crystal & space group & case & functional & result \\
\hline
InSeO3F & P-1 & (100) surface, 8.2 Å film & DFT-PBEsol & surface electron affinity 4.51 eV \\
(001)-oriented BaTiS$_4$ surface & C2/c, #15 & film 11.1 angstroms in thickness & DFT-r2SCAN & surface electron affinity 3.90 eV \\
CuCl$_2$ & - & isolated sheet, uniaxial strain of +2.4% in the sheet plane, transverse to the shortest primitive vector & DFT-PBEsol & electron affinity 6.34 eV \\
(010)-oriented LaMo$_2$SbO$_9$ surface & C2/c, #15 & outermost layer 2 Sb, subsurface 2 O, 2 O and 6 O, from the bulk band edges & DFT-HSE06 & surface electron affinity 2.65 eV \\
SrIr2O6 & P-31m & (10-11) surface, ending in 2 O over Ir, from the bulk band edges & DFT-r2SCAN & surface electron affinity 5.05 eV \\
(11$\bar{2}$0)-oriented ordered Mg$_{0.5}$Cd$_{0.25}$Hg$_{0.25}$Te surface & P3m1, #156 & film 6.9 angstroms in thickness & vdW-DF2 & surface electron affinity 3.56 eV \\
Ca2ZnSi2O7 & P-421m & (100) surface, ending in O over Ca, from the bulk band edges & DFT-HSE06 & surface electron affinity 2.42 eV \\
(100)-oriented TiSe$_3$ surface & P2$_1$/m, #11 & outermost layer Se, subsurface Se and Ti, from the bulk band edges & DFT-HSE06 & surface electron affinity 4.40 eV \\
(10$\bar{1}$)-oriented ordered SnSe$_{0.75}$S$_{0.25}$ surface & Pm, #6 & outermost layer Sn, subsurface Se and S, from the bulk band edges & DFT-HSE06 & surface electron affinity 4.04 eV \\
(110)-oriented ordered CdGeAs$_{1.5}$P$_{0.5}$ surface & C2, #5 & outermost layer half a layer of As, subsurface Cd, from the bulk band edges & r2SCAN+rVV10 & surface electron affinity 4.07 eV \\
(101)-oriented Sr$_3$SiO$_5$ surface & P4/ncc, #130 & outermost layer half a layer of O, subsurface O, from the bulk band edges & DFT-r2SCAN & surface electron affinity 0.41 eV \\
(100)-oriented ordered Sc$_{0.2}$In$_{0.6}$Al$_{0.2}$N surface & Imm2, #44 & film 3.4 angstroms in thickness & DFT-HSE06 & surface electron affinity 3.10 eV \\